Computed values

formula  space group  case  theory  remark  result
rubidium palladium gold phosphide RbPd₄AuP₂  I4/mmm  -  r²SCAN  -  formation energy from the elements -0.26 eV per atom
calcium cobalt silicide CaCoSi  P4/nmm  -  r²SCAN  -  largest local moment 0.88 μB; saturation magnetization 0.00 T; absolute value of the spin polarization at E_F 0.0 %; E(lowest non-FM order) − E(FM) -24 meV per magnetic atom
potassium barium bismuth telluride K₃BaBiTe  P-6m2  -  a learned potential, quasi-harmonic to first order, on a structure that the potential relaxed and DFT didn't  -  average linear thermal expansion coefficient at 300 K (machine-learning potential) 37.8 ppm/K; average Grüneisen parameter at 300 K from a machine-learning potential 1.92; (∂P/∂T)_V at 300 K from a machine-learned interatomic potential 2.07 MPa/K; lattice thermal expansion coefficient (1/a)(da/dT) at 300 K with an ML potential 24.3 ppm/K; linear thermal expansion coefficient along the b axis at 300 K from a machine-learned potential 24.3 ppm/K; thermal expansion coefficient along the c axis at 300 K from a machine-learned potential 64.7 ppm/K
Cs2HfSeS2  Cmcm  -  r²SCAN+rVV10  -  formation energy with respect to competing phases -25 meV/atom
SmRhIn₅ intermetallic  P4/mmm  -  r²SCAN  4f moments left out  net spin moment 0.00 μB per atom
BaAlSiH  P3m1  -  PBEsol  -  cell volume per atom 20.3 Å3/atom
Lu₂IrPt intermetallic  P4/mmm  -  r²SCAN, from the Fermi surface  -  average unscreened plasma frequency 6.34 eV
vanadium sulfide VS₂  -  2D form, 180°-twisted bilayer, S-on-V stacking  PBEsol  -  density of states within about 0.2 eV of the Fermi energy 0.638 states/eV per atom; spin polarization near the Fermi level -15.92 %; largest on-site spin moment 0.565 μB